## orthorhombic Li(NH3)Cl [Pmn21]
r2SCAN+rVV10 results
E_exf per unit area: 24.8 meV/Å^2

## NbSCl [P63mc]
vdW-DF-cx results
E_exf per unit area: 26.4 meV/Å^2

## PdTa2Se6 [C2/m]
r2SCAN+rVV10 results
E_exf per unit area: 22.0 meV/Å^2
ionisation energy of a free-standing layer: 5.23 eV
net magnetic moment per unit area of a freestanding monolayer: 0 μB per nm²
theoretical ΔEg (free-standing 1L − bulk): 0.00 eV
vacuum level difference across the freestanding monolayer: 0.00 eV

## rhombohedral HfSnO3 [R-3]
vdW-DF-cx results
E_exf per unit area: 13.4 meV/Å^2

## orthorhombic PdTeS [Pca21]
r2SCAN+rVV10 results
E_exf per unit area: 26.9 meV/Å^2

## trigonal Mg2Al2Se5 [P-3m1]
r2SCAN+rVV10 results
E_exf per unit area: 14.5 meV/Å^2

## rhombohedral LuOCl [R-3m]
r2SCAN+D4 results
E_exf per unit area: 10.0 meV/Å^2

## trigonal BiTeI [P3m1]
r2SCAN+rVV10 results
E_exf per unit area: 15.2 meV/Å^2

## rhombohedral GdOBr [R-3m]
r2SCAN+rVV10 results
E_exf per unit area: 13.9 meV/Å^2